Compound; Space group; Method; Unit cell volume [Å³]; Number of atoms in the cell
cubic gallium(III) antimonide; -; r2SCAN meta-GGA; 230.5; 8
LaAlGe (lanthanum aluminum germanide); P4_2mc; r2SCAN meta-GGA; 282.6; 12
Na2BaGeO4; I-42m; r2SCAN meta-GGA; 236.6; 16
Er2AlSi2; Immm; GGA-PBE; 198.8; 10